r2SCAN+SOC run on Zr5In (Cmmm) finished: cell volume = 273.1 Å³, number of formula units Z = 2, volume per atom = 22.76 Å³
DFT-PBE run on corundum-type Ti₂O₃ (R3̄c) finished: cell volume (hexagonal axes) = 316.4 Å³, number of atoms in the cell = 30, volume per atom = 10.55 Å³
RPBE run on Cu₂ScAlO₄ (P3̄m1) finished: cell volume (8 atoms) = 95.75 Å³
DFT-HSE06 run on Ba₂IrSbO₆ (Fm3̄m) finished: cell volume (Z = 4) = 533.2 Å³, volume per atom = 13.33 Å³
r2SCAN+rVV10 run on Nb₂PTe₂ (R3̄m) finished: cell volume (hexagonal axes, 30 atoms) = 689.7 Å³
MACE-MPA-0 (machine-learned potential) run on Ir2NiCuAl8 (C222) finished: cell volume (24 atoms) = 363.7 Å³, volume per atom = 15.16 Å³
SevenNet-l3i5 (machine-learned potential) run on HfMo₂ (Fd3̄m) finished: cell volume (Z = 8) = 436.4 Å³, volume per atom = 18.19 Å³
rSCAN run on MgO finished: cell volume = 74.24 Å³, number of formula units Z = 4, volume per atom = 9.280 Å³
r2SCAN+rVV10 run on RbMnPaSe₃ (Cmcm) finished: cell volume = 682.6 Å³, number of atoms in the cell = 24, volume per atom = 28.44 Å³
DFT-PBE run on zinc-blende CdS (F-43m) finished: cell volume (Z = 4) = 208.2 Å³
DFT-PBEsol run on InAl₃Sb₄ (Pmm2) finished: cell volume = 246.8 Å³, number of formula units Z = 1
DFT-r2SCAN run on CaTaS₃ (Cmcm) finished: cell volume (20 atoms) = 422.0 Å³, volume per atom = 21.10 Å³
DFT-r2SCAN run on LaIrCu (Imma) finished: cell volume (12 atoms) = 220.1 Å³
DFT-r2SCAN run on ZrO₂ (C2/m) finished: cell volume (Z = 8) = 357.1 Å³, volume per atom = 14.88 Å³
r2SCAN+rVV10 run on BaHgS2 (Pmc21) finished: cell volume = 444.5 Å³, number of formula units Z = 4
DFT-r2SCAN run on HfCrAl₄ (Pmma) finished: cell volume (Z = 2) = 198.4 Å³, volume per atom = 16.53 Å³
DFT-PBEsol run on Ba₂NiAg₃Si₂ (P3m1) finished: cell volume = 184.4 Å³, number of formula units Z = 1
DFT (LDA) run on LaZn₂ (P6/mmm) finished: cell volume (3 atoms) = 62.04 Å³, volume per atom = 20.68 Å³
DFT-PBE run on Sr₂SnRuO₆ (P4/mmm) (remark: doubtful) finished: cell volume = 131.6 Å³, number of atoms in the cell = 10, volume per atom = 13.16 Å³
DFT-r2SCAN run on BaPbZr₂O₆ (I4̄2m) finished: cell volume = 289.9 Å³, number of atoms in the cell = 20
DFT-r2SCAN run on Li₂MnReO₆ (R3) finished: cell volume (hexagonal axes, 60 atoms) = 587.4 Å³
DFT-r2SCAN run on ZnHgO₂ (C2/c) finished: cell volume = 211.2 Å³, number of atoms in the cell = 16, volume per atom = 13.20 Å³
rev-vdW-DF2 run on Sr2CuO2Cl2 (I4/mmm) finished: cell volume = 245.6 Å³, number of atoms in the cell = 14, volume per atom = 17.54 Å³
DFT-PBEsol run on SnSiC₂ (Pmm2) finished: cell volume (4 atoms) = 57.80 Å³
vdW-DF-cx run on tolbachite (CuCl₂) finished: cell volume = 129.1 Å³, number of formula units Z = 2, volume per atom = 21.52 Å³
DFT-r2SCAN run on PbGeO4 (I-4) finished: cell volume (Z = 2) = 224.4 Å³
DFT-PBEsol run on CdSb2 (Pna21) finished: cell volume (Z = 4) = 420.3 Å³
DFT-PBEsol run on CuS (F4̄3m) finished: cell volume (Z = 4) = 134.6 Å³
DFT-HSE06 run on HfTiSiGeO8 (Imm2) finished: cell volume = 238.8 Å³, number of formula units Z = 2
DFT-r2SCAN run on Cs₄PdPb₄ (P4₂/n) finished: cell volume (18 atoms) = 823.0 Å³
DFT-r2SCAN run on Sc₂CuSi₂ (C2/m) finished: cell volume (Z = 4) = 330.6 Å³
DFT-r2SCAN run on Ba₁₆Sr₇HgU₈O₄₈ (I4/mmm) finished: cell volume = 2824 Å³, number of formula units Z = 2, volume per atom = 17.65 Å³